DFT results

Os(0001) (T = 25 °C, p = 1000 Pa) by VASP (RPBE) => lowest exchange energy with the second layer 0.00 eV, barrier of OH + H 0.95 eV, log10 of the cleaning time in seconds 10.8
Os/Ru(0001) at −2% strain, 50 °C, 5 Pa by VASP (RPBE) => lowest exchange energy with the second layer -0.16 eV, barrier of O + H 1.48 eV, barrier of OH + H 0.86 eV, log10 of the cleaning time in seconds 11.1